BaMg7Zn5 (Imm2, orthorhombic) by r2SCAN -> DOS at EF 0.34 per eV per atom
CoNi12Ga3 (P4/mmm, tetragonal) by r2SCAN -> DOS at EF 0.57 per eV per atom
YbB4 (P4/mbm) by r2SCAN -> DOS at EF 0.47 per eV per atom
Hf5FeSn3 (P63/mcm) by r2SCAN -> DOS at EF 0.57 per eV per atom
AlP3 (R-3m, rhombohedral) by r2SCAN -> DOS at EF 0.034 per eV per atom
Mg4RhPdGe2 (P-6m2, hexagonal) by r2SCAN -> DOS at EF 0.17 per eV per atom
YCdZn (P-62m) by r2SCAN -> DOS at EF 0.58 per eV per atom
La2CdIn5 (I4/mmm, tetragonal) by r2SCAN -> DOS at EF 0.50 per eV per atom
LaHgSi (Cmcm, orthorhombic) by r2SCAN -> DOS at EF 0.42 per eV per atom
Pt8Ga2Si (C2/m, monoclinic) by r2SCAN -> DOS at EF 0.40 per eV per atom
Ca4In3Ge4 (C2/m, monoclinic) by r2SCAN -> DOS at EF 0.26 per eV per atom
SrAu5In (I-4m2, tetragonal) by r2SCAN -> DOS at EF 0.26 per eV per atom
Nb6VZn (I4/mmm, tetragonal) by r2SCAN -> DOS at EF 1.03 per eV per atom
Ca2Pd3AgAs4 (P-4m2, tetragonal) by r2SCAN -> DOS at EF 0.27 per eV per atom
V13Fe3 (Amm2) by r2SCAN -> DOS at EF 0.93 per eV per atom
Y2Zr4Zn3N3 (C2/c, monoclinic) by r2SCAN -> DOS at EF 0.37 per eV per atom